monoclinic C₅H₁₁N₃S (P2₁/c) by r²SCAN+rVV10 => S 3p electron count per atom (filled states) 4.5, occupied S 3p band center relative to the valence band maximum -1.11 eV
LaVO4 (P4/nbm) by r2SCAN => O 2p electron count per atom (filled states) 4.7, occupied O 2p band center relative to the valence band maximum -2.24 eV
orthorhombic CuAuZn₃ (Cmcm) by r2SCAN => Cu 3d electron count per atom (filled states) 9.8, occupied Cu 3d band centre relative to EF -3.15 eV, Au 5d electron count per atom (filled states) 9.8, occupied Au 5d band centre relative to EF -5.53 eV, Zn 3d electron count per atom (filled states) 10, occupied Zn 3d band centre relative to EF -7.96 eV
PuSb4O12 (Im-3) by r²SCAN+U => Pu 6d electron count per atom (filled states) 1.2, occupied Pu 6d band center relative to the valence band maximum -2.57 eV, Pu 5f electron count per atom (filled states) 4.8, occupied Pu 5f band center relative to the valence band maximum -0.93 eV, Sb 5s electron count per atom (filled states) 0.7, occupied Sb 5s band center relative to the valence band maximum -7.90 eV
C12H12CuN2O6S (C2/c) by r²SCAN+rVV10 => N 2p electron count per atom (filled states) 3.6, occupied N 2p band center relative to the valence band maximum -5.22 eV, H 1s electron count per atom (filled states) 0.6, occupied H 1s band center relative to the valence band maximum -6.44 eV, Cu 3d electron count per atom (filled states) 9.2, occupied Cu 3d band center relative to the valence band maximum -1.87 eV
orthorhombic MnPa₂S₆ (Pnnm) by r²SCAN+rVV10 => Mn 3d electron count per atom (filled states) 5.3, occupied Mn 3d band center relative to the valence band maximum -2.81 eV, Pa 6d electron count per atom (filled states) 2.7, Pa 5f electron count per atom (filled states) 1.7, occupied Pa 5f band center relative to the valence band maximum -1.86 eV, S 3p electron count per atom (filled states) 4.4
tetragonal Co₄PtIn₅ (P4/mmm) by r2SCAN => Co 3d electron count per atom (filled states) 8.0, occupied Co 3d band centre relative to EF -1.88 eV, Pt 5d electron count per atom (filled states) 9.1, occupied Pt 5d band centre relative to EF -3.60 eV, In 5s electron count per atom (filled states) 1.0, occupied In 5s band centre relative to EF -6.83 eV
Ba3FeSb2O9 (C2/m) by r²SCAN+U => Ba 5p electron count per atom (filled states) 5.9, occupied Ba 5p band centre relative to EF -11.95 eV, Fe 3d electron count per atom (filled states) 6.1, occupied Fe 3d band centre relative to EF -3.68 eV, Sb 5s electron count per atom (filled states) 0.7, occupied Sb 5s band centre relative to EF -9.67 eV
triclinic C₁₈H₁₈ClN₃O₄ (P1) by r²SCAN+rVV10 => N 2p electron count per atom (filled states) 3.6, occupied N 2p band center relative to the valence band maximum -5.00 eV, Cl 3p electron count per atom (filled states) 5.0, occupied Cl 3p band center relative to the valence band maximum -3.09 eV
orthorhombic YRh₅Sn₂ (Immm) by r2SCAN => Y 4d electron count per atom (filled states) 1.9, occupied Y 4d band centre relative to EF -2.43 eV, Rh 4d electron count per atom (filled states) 8.4, occupied Rh 4d band centre relative to EF -2.31 eV, Sn 5s electron count per atom (filled states) 1.4, occupied Sn 5s band centre relative to EF -7.93 eV
orthorhombic YSc₂Ga (Cmcm) by r2SCAN => Ga 4p electron count per atom (filled states) 2.7, occupied Ga 4p band centre relative to EF -1.78 eV
tetragonal Gd₂SnH₂ (I4/mmm) by r2SCAN => Sn 5p electron count per atom (filled states) 2.9, occupied Sn 5p band centre relative to EF -1.99 eV, H 1s electron count per atom (filled states) 1.1, occupied H 1s band centre relative to EF -5.48 eV
orthorhombic TaNbCo (Fmmm) by r2SCAN => Ta 5d electron count per atom (filled states) 4.0, occupied Ta 5d band centre relative to EF -2.23 eV, Nb 4d electron count per atom (filled states) 4.3, occupied Nb 4d band centre relative to EF -2.19 eV, Co 3d electron count per atom (filled states) 7.8, occupied Co 3d band centre relative to EF -2.16 eV
triclinic C₁₁H₁₂N₄ (P1̄) by r²SCAN+rVV10 => C 2p electron count per atom (filled states) 2.7, occupied C 2p band center relative to the valence band maximum -5.41 eV, H 1s electron count per atom (filled states) 0.6, occupied H 1s band center relative to the valence band maximum -5.92 eV, N 2p electron count per atom (filled states) 3.2, occupied N 2p band center relative to the valence band maximum -4.58 eV
monoclinic CaAu₈Al₂ (C2/m) by r2SCAN => Au 5d electron count per atom (filled states) 9.7, occupied Au 5d band centre relative to EF -4.85 eV, Al 3p electron count per atom (filled states) 2.5, occupied Al 3p band centre relative to EF -4.36 eV
orthorhombic Ca₂IrCuAl₄ (Amm2) by r2SCAN => Ir 5d electron count per atom (filled states) 8.4, occupied Ir 5d band centre relative to EF -2.95 eV, Cu 3d electron count per atom (filled states) 9.7, occupied Cu 3d band centre relative to EF -3.76 eV, Al 3p electron count per atom (filled states) 2.5, occupied Al 3p band centre relative to EF -2.87 eV
Zr3Ni3Sb4 (I-43d) by r2SCAN => Sb 5p electron count per atom (filled states) 3.7, occupied Sb 5p band center relative to the valence band maximum -3.43 eV
trigonal KTlMoCl₆ (P3̄1c) by r²SCAN+U+rVV10 => Cl 3p electron count per atom (filled states) 5.4, occupied Cl 3p band center relative to the valence band maximum -2.13 eV
monoclinic Eu₂Mo₃O₁₀(SeO₃)₂·H₂O (P2₁/m) by r2SCAN => Eu 5d electron count per atom (filled states) 1.1, occupied Eu 5d band centre relative to EF -3.69 eV, Eu 4f electron count per atom (filled states) 6.2, occupied Eu 4f band centre relative to EF -1.28 eV, Mo 4d electron count per atom (filled states) 3.3, occupied Mo 4d band centre relative to EF -4.76 eV
Ba2Pt4Sn3Bi (P-4m2) by r2SCAN => Sn 5p electron count per atom (filled states) 2.9, occupied Sn 5p band centre relative to EF -3.19 eV, Bi 6s electron count per atom (filled states) 1.8, occupied Bi 6s band centre relative to EF -11.27 eV, Bi 6p electron count per atom (filled states) 3.4, occupied Bi 6p band centre relative to EF -3.41 eV
tetragonal Tl₂CdSiS₄ (I4̄2m) by r²SCAN+rVV10 => S 3p electron count per atom (filled states) 4.7, occupied S 3p band center relative to the valence band maximum -2.36 eV
tetragonal WMn₃Pd₁₂ (P4/mmm) by r2SCAN => W 5d electron count per atom (filled states) 4.7, occupied W 5d band centre relative to EF -3.56 eV, Mn 3d electron count per atom (filled states) 5.4, occupied Mn 3d band centre relative to EF -2.92 eV, Pd 4d electron count per atom (filled states) 9.3, occupied Pd 4d band centre relative to EF -2.94 eV
monoclinic CsBa₂SnS₄Cl (P2₁/c) by r²SCAN+rVV10 => Cs 5p electron count per atom (filled states) 6.0, occupied Cs 5p band center relative to the valence band maximum -7.22 eV, Ba 5p electron count per atom (filled states) 6.0, occupied Ba 5p band center relative to the valence band maximum -11.69 eV, Sn 5s electron count per atom (filled states) 1.1, occupied Sn 5s band center relative to the valence band maximum -7.92 eV
tetragonal ZnMnWO₆ (P4₂nm) by r²SCAN+U => Zn 3d electron count per atom (filled states) 9.9, occupied Zn 3d band center relative to the valence band maximum -4.40 eV, Mn 3d electron count per atom (filled states) 4.7, occupied Mn 3d band center relative to the valence band maximum -4.23 eV, W 5d electron count per atom (filled states) 2.9, occupied W 5d band center relative to the valence band maximum -4.71 eV